Simulation summary

With r2SCAN, we obtain for Ba2 Pd4 Si3 (Cmce) a DOS at the Fermi level of 0.45 per eV per atom.

Calculations on Ca6 Cu1 N1 (C2/m) with r2SCAN+rVV10 yield a DOS at the Fermi level of 0.64 per eV per atom.

Calculations on Ag1 Al5 (P-3m1) with r2SCAN yield a DOS at the Fermi level of 0.36 per eV per atom.

Calculations on MgPd14Zn (P4/mmm) with r2SCAN yield a DOS at the Fermi level of 1.26 per eV per atom.

Calculations on Cu1 Pd3 Zn6 (P21/m) with r2SCAN yield a DOS at the Fermi level of 0.29 per eV per atom.

Calculations on Ca1 Ge2 Y2 (P4/mbm) with r2SCAN yield a DOS at the Fermi level of 0.30 per eV per atom.

Calculations on HfNb2AlC2 (P63/mmc) with r2SCAN yield a DOS at the Fermi level of 0.25 per eV per atom.

Calculations on Al4 Co1 Pt1 Y2 (Amm2) with r2SCAN yield a DOS at the Fermi level of 0.59 per eV per atom.

Calculations on Sr4Pd3Bi8 (P-4m2) with r2SCAN+rVV10 yield a DOS at the Fermi level of 0.59 per eV per atom.

With r2SCAN, we obtain for CaSc2In2 (P4/mbm) a DOS at the Fermi level of 0.54 per eV per atom.

Calculations on Au2 Cu1 Sc3 Zn3 (P-62m) with r2SCAN yield a DOS at the Fermi level of 0.57 per eV per atom.

With r2SCAN, we obtain for SrIrPdGa2 (P4/nmm) a DOS at the Fermi level of 0.41 per eV per atom.